DFT results

1. triclinic Sr₂Sc₂B₄O₁₁ (space group P1̄): r²SCAN enthalpy of formation -3.17 eV/atom